Computed values

According to r²SCAN, TiTaNb2Mo (P21/m) has a main component V<sub>zz</sub> of the EFG tensor at Ti of -1.24 ×10²¹ V/m², an asymmetry parameter η of the Ti EFG tensor of 0.93, a magnitude of e²qQ/h at the Ti site of 7.38 MHz, a highest NQR transition frequency for Ti of 1.43 MHz, a main component V<sub>zz</sub> of the EFG tensor at Ta of -3.14 ×10²¹ V/m² and an asymmetry parameter η of the Ta EFG tensor of 0.07.
At the r2SCAN+U level, Cl<sub>6</sub>NpTl<sub>2</sub> (P2<sub>1</sub>/c, monoclinic) shows a main component V<sub>zz</sub> of the EFG tensor at Tl of -2.18 ×10²¹ V/m² and an asymmetry parameter η of the Tl EFG tensor of 0.58.
At the r2SCAN+rVV10 level, BaS<sub>4</sub>SiSn (P2<sub>1</sub>/m, monoclinic) shows a main component V<sub>zz</sub> of the EFG tensor at Ba of 5.04 ×10²¹ V/m², an asymmetry parameter η of the Ba EFG tensor of 0.45, a magnitude of e²qQ/h at the Ba site of 28.7 MHz, a highest NQR transition frequency for Ba of 14.8 MHz, a main component V<sub>zz</sub> of the EFG tensor at Sn of 11.6 ×10²¹ V/m² and an asymmetry parameter η of the Sn EFG tensor of 0.82.
According to r²SCAN, Ga<sub>4</sub>PdPt<sub>2</sub>Sr (R-3m, rhombohedral) has a main component V<sub>zz</sub> of the EFG tensor at Sr of 1.17 ×10²¹ V/m², an asymmetry parameter η of the Sr EFG tensor of 0.00, a magnitude of e²qQ/h at the Sr site of 8.62 MHz, a highest NQR transition frequency for Sr of 1.44 MHz and an asymmetry parameter η of the Pd EFG tensor of 0.00.
At the r²SCAN level, AgNbO<sub>6</sub>W (P-31c, trigonal) shows a main component V<sub>zz</sub> of the EFG tensor at Ag of 1.05 ×10²¹ V/m², an asymmetry parameter η of the Ag EFG tensor of 0.00, a main component V<sub>zz</sub> of the EFG tensor at Nb of 1.37 ×10²¹ V/m², an asymmetry parameter η of the Nb EFG tensor of 0.00, a magnitude of e²qQ/h at the Nb site of 10.6 MHz and a highest NQR transition frequency for Nb of 1.76 MHz.
At the r²SCAN level, Lu<sub>5</sub>O<sub>12</sub>Ru<sub>2</sub> (C2/m, monoclinic) shows a main component V<sub>zz</sub> of the EFG tensor at Ru of -17.6 ×10²¹ V/m², an asymmetry parameter η of the Ru EFG tensor of 0.66, a magnitude of e²qQ/h at the Ru site of 196 MHz and a highest NQR transition frequency for Ru of 54.9 MHz.
At the r²SCAN level, CdGeO3 (C2/c) shows a main component V<sub>zz</sub> of the EFG tensor at Ge of -10.2 ×10²¹ V/m², an asymmetry parameter η of the Ge EFG tensor of 0.45, a magnitude of e²qQ/h at the Ge site of 48.3 MHz and a highest NQR transition frequency for Ge of 7.92 MHz.
At the r²SCAN level, RbK2TcO4 (I-42m) shows a main component V<sub>zz</sub> of the EFG tensor at Rb of 4.35 ×10²¹ V/m², an asymmetry parameter η of the Rb EFG tensor of 0.00, a magnitude of e²qQ/h at the Rb site of 14.0 MHz, a highest NQR transition frequency for Rb of 7.02 MHz, a main component V<sub>zz</sub> of the EFG tensor at K of 2.00 ×10²¹ V/m² and an asymmetry parameter η of the K EFG tensor of 0.00.
At the r²SCAN level, Ac<sub>2</sub>F<sub>8</sub>Ra (C2/m, monoclinic) shows a main component V<sub>zz</sub> of the EFG tensor at Ra of 14.9 ×10²¹ V/m², an asymmetry parameter η of the Ra EFG tensor of 0.19, a main component V<sub>zz</sub> of the EFG tensor at Ac of 21.6 ×10²¹ V/m² and an asymmetry parameter η of the Ac EFG tensor of 0.32.
At the r²SCAN level, CaIrNiSi<sub>2</sub> (I-4m2, tetragonal) shows a main component V<sub>zz</sub> of the EFG tensor at Ca of -1.32 ×10²¹ V/m², an asymmetry parameter η of the Ca EFG tensor of 0.01, a magnitude of e²qQ/h at the Ca site of 1.30 MHz, a highest NQR transition frequency for Ca of 0.279 MHz, a main component V<sub>zz</sub> of the EFG tensor at Ni of -2.70 ×10²¹ V/m² and an asymmetry parameter η of the Ni EFG tensor of 0.07.
At the r²SCAN level, Hf<sub>2</sub>TaZn<sub>6</sub> (P6/mmm, hexagonal) shows a main component V<sub>zz</sub> of the EFG tensor at Hf of -35.9 ×10²¹ V/m², an asymmetry parameter η of the Hf EFG tensor of 0.00, a magnitude of e²qQ/h at the Hf site of 2921 MHz, a highest NQR transition frequency for Hf of 626 MHz, a main component V<sub>zz</sub> of the EFG tensor at Ta of -39.0 ×10²¹ V/m² and an asymmetry parameter η of the Ta EFG tensor of 0.00.
According to r²SCAN, GeLaORh (P4/nmm, tetragonal) has a main component V<sub>zz</sub> of the EFG tensor at Ge of -2.21 ×10²¹ V/m², an asymmetry parameter η of the Ge EFG tensor of 0.00, a magnitude of e²qQ/h at the Ge site of 10.5 MHz, a highest NQR transition frequency for Ge of 1.75 MHz, a main component V<sub>zz</sub> of the EFG tensor at O of 0.59 ×10²¹ V/m² and an asymmetry parameter η of the O EFG tensor of 0.00.
According to r²SCAN, LaCo2Al3 (Cmcm) has a main component V<sub>zz</sub> of the EFG tensor at La of -14.6 ×10²¹ V/m², an asymmetry parameter η of the La EFG tensor of 0.24, a magnitude of e²qQ/h at the La site of 72.6 MHz, a highest NQR transition frequency for La of 15.5 MHz, a main component V<sub>zz</sub> of the EFG tensor at Co of 1.75 ×10²¹ V/m² and an asymmetry parameter η of the Co EFG tensor of 0.76.
At the r²SCAN level, IO<sub>12</sub>Y<sub>6</sub> (R-3, rhombohedral) shows a main component V<sub>zz</sub> of the EFG tensor at Y of -12.1 ×10²¹ V/m², an asymmetry parameter η of the Y EFG tensor of 0.31, a main component V<sub>zz</sub> of the EFG tensor at I of -2.30 ×10²¹ V/m², an asymmetry parameter η of the I EFG tensor of 0.00, a magnitude of e²qQ/h at the I site of 38.3 MHz and a highest NQR transition frequency for I of 11.5 MHz.
According to r2SCAN+rVV10, CaF<sub>6</sub>Ru (C2/m, monoclinic) has a main component V<sub>zz</sub> of the EFG tensor at Ca of -3.23 ×10²¹ V/m², an asymmetry parameter η of the Ca EFG tensor of 0.95, a magnitude of e²qQ/h at the Ca site of 3.19 MHz, a highest NQR transition frequency for Ca of 0.616 MHz, a main component V<sub>zz</sub> of the EFG tensor at Ru of 21.7 ×10²¹ V/m² and an asymmetry parameter η of the Ru EFG tensor of 0.09.
At the r²SCAN level, Mg2Sn3O8 (C2/m) shows a main component V<sub>zz</sub> of the EFG tensor at Mg of 0.66 ×10²¹ V/m², an asymmetry parameter η of the Mg EFG tensor of 0.69, a magnitude of e²qQ/h at the Mg site of 3.17 MHz and a highest NQR transition frequency for Mg of 0.884 MHz.
At the r²SCAN level, Ag<sub>3</sub>CaEu<sub>2</sub>Pb<sub>3</sub> (P-6m2, hexagonal) shows a main component V<sub>zz</sub> of the EFG tensor at Ca of -0.07 ×10²¹ V/m², an asymmetry parameter η of the Ca EFG tensor of 0.13, a magnitude of e²qQ/h at the Ca site of 0.064 MHz, a highest NQR transition frequency for Ca of 0.014 MHz, a main component V<sub>zz</sub> of the EFG tensor at Eu of 1.13 ×10²¹ V/m² and an asymmetry parameter η of the Eu EFG tensor of 0.01.
According to r²SCAN, La<sub>2</sub>Rh<sub>4</sub>Sb<sub>3</sub>Sn (P-4m2, tetragonal) has a main component V<sub>zz</sub> of the EFG tensor at La of 2.84 ×10²¹ V/m², an asymmetry parameter η of the La EFG tensor of 0.86, a magnitude of e²qQ/h at the La site of 14.2 MHz, a highest NQR transition frequency for La of 2.79 MHz, a main component V<sub>zz</sub> of the EFG tensor at Sn of -13.4 ×10²¹ V/m² and an asymmetry parameter η of the Sn EFG tensor of 0.00.
According to r²SCAN, Ba<sub>3</sub>Nb<sub>4</sub>O<sub>15</sub>Ti (Pc, monoclinic) has a main component V<sub>zz</sub> of the EFG tensor at Ti of 3.56 ×10²¹ V/m², an asymmetry parameter η of the Ti EFG tensor of 0.55, a magnitude of e²qQ/h at the Ti site of 21.3 MHz and a highest NQR transition frequency for Ti of 4.42 MHz.
At the r²SCAN level, Nb3Ni3C (Fd-3m) shows a main component V<sub>zz</sub> of the EFG tensor at Nb of -11.0 ×10²¹ V/m², an asymmetry parameter η of the Nb EFG tensor of 0.21, a magnitude of e²qQ/h at the Nb site of 84.9 MHz, a highest NQR transition frequency for Nb of 14.1 MHz, a main component V<sub>zz</sub> of the EFG tensor at C of -0.17 ×10²¹ V/m² and an asymmetry parameter η of the C EFG tensor of 0.00.
According to r2SCAN+rVV10, BaCuSe<sub>4</sub>Ta (P2<sub>1</sub>/m, monoclinic) has a main component V<sub>zz</sub> of the EFG tensor at Ba of 3.32 ×10²¹ V/m², an asymmetry parameter η of the Ba EFG tensor of 0.83, a magnitude of e²qQ/h at the Ba site of 18.9 MHz, a highest NQR transition frequency for Ba of 10.5 MHz, a main component V<sub>zz</sub> of the EFG tensor at Cu of -2.18 ×10²¹ V/m² and an asymmetry parameter η of the Cu EFG tensor of 0.13.
At the r2SCAN+rVV10 level, Cu<sub>2</sub>GeMnTe<sub>4</sub> (I-42m, tetragonal) shows a main component V<sub>zz</sub> of the EFG tensor at Cu of -0.58 ×10²¹ V/m², an asymmetry parameter η of the Cu EFG tensor of 0.02, a magnitude of e²qQ/h at the Cu site of 3.08 MHz, a highest NQR transition frequency for Cu of 1.54 MHz, a main component V<sub>zz</sub> of the EFG tensor at Mn of 1.33 ×10²¹ V/m² and an asymmetry parameter η of the Mn EFG tensor of 0.01.
According to r2SCAN+rVV10, AsLaTeY (R3m, rhombohedral) has a main component V<sub>zz</sub> of the EFG tensor at As of 0.75 ×10²¹ V/m², an asymmetry parameter η of the As EFG tensor of 0.00, a magnitude of e²qQ/h at the As site of 5.61 MHz, a highest NQR transition frequency for As of 2.80 MHz, a main component V<sub>zz</sub> of the EFG tensor at Te of 1.33 ×10²¹ V/m² and an asymmetry parameter η of the Te EFG tensor of 0.00.
According to r²SCAN, As<sub>3</sub>Pd<sub>4</sub>Se<sub>5</sub> (R3, rhombohedral) has a main component V<sub>zz</sub> of the EFG tensor at As of 14.6 ×10²¹ V/m², an asymmetry parameter η of the As EFG tensor of 0.12, a magnitude of e²qQ/h at the As site of 110 MHz and a highest NQR transition frequency for As of 55.1 MHz.